When Cl2HK (space group R-3m) is calculated with PET-OMat-S+D3(BJ) (machine-learned potential), the volume of the unit cell (hexagonal axes) is 365.3 Å³, the number of formula units Z is 3 and the volume per atom is 30.44 Å³.